Zr4NbRh3 (space group P4/mmm) by r²SCAN → absorption of a small sphere in water (400 to 700 nm) 16 μm²/μm³, absorption of a small sphere in water (700 to 1350 nm) 4.1 μm²/μm³
Sr4Ba2Sb3O2 (space group No. 139) by r2SCAN+rVV10 → absorption of a small sphere in water (400 to 700 nm) 5.8 μm²/μm³, absorption of a small sphere in water (700 to 1350 nm) 7.3 μm²/μm³